time-dependent LDA predicts that PbCl2-type ThS2 has a main EELS peak energy (TDDFT) of 26.5 eV.
time-dependent LDA gives B19 RhMo a main EELS peak energy (TDDFT) of 27.2 eV.
time-dependent LDA predicts that LiAtCl6 (R-3) has a main EELS peak energy (TDDFT) of 20.7 eV.